DFT results

| Crystal | Symmetry | Functional | Remark | Result |
|---|---|---|---|---|
| Pu3Ga | Pm-3m | PBEsol | not the ground state | cell volume (Z = 1) 87.60 Å³ |
| ZrMoAl6 | P4/mmm | r2SCAN | - | volume of the conventional unit cell 128.2 Å³; number of formula units Z 1; volume per atom 16.02 Å³ |
| PdPoCl2 | P2_1/m | r²SCAN+rVV10 | - | conventional cell volume 193.0 Å³; number of formula units Z 2 |
| Be5S4Se | I-4m2 | LDA | - | unit-cell volume 283.7 Å³; number of formula units Z 2 |
| AcCuCl4 | P4/nbm | r²SCAN+rVV10 | - | unit-cell volume (12 atoms) 299.5 Å³ |
| ScCo2Si3 | C2/m | r2SCAN | - | cell volume (Z = 6) 473.8 Å³; volume per atom 13.16 Å³ |
| CaCuSe4O10 | P-1 | r²SCAN+U+rVV10 | - | unit cell volume (Z = 1) 234.1 Å³; volume per atom 14.63 Å³ |
| Ni7InP2 | I4/mmm | r2SCAN | - | unit cell volume (Z = 2) 240.4 Å³ |